Computed values

With r²SCAN, we obtain for Al₇Cu (space group Pmmm, orthorhombic) a total EPC strength λ of 0.420 and a mean free path le of conduction electrons at room temperature of 17.17 nm.

Calculations on RuPtAgAl3 (space group Amm2) (on the lattice of RuPtCuAl3) with r²SCAN yield a total EPC strength λ of 0.491 and a mean free path le of conduction electrons at room temperature of 4.963 nm.

With GGA-PBEsol, we obtain for WTi (space group Fd-3m) a total EPC strength λ of 0.866 and a mean free path le of conduction electrons at room temperature of 2.416 nm.

With r²SCAN, we obtain for TiScB₄ (space group P6/mmm, hexagonal) a total EPC strength λ of 0.253 and a mean free path le of conduction electrons at room temperature of 17.25 nm.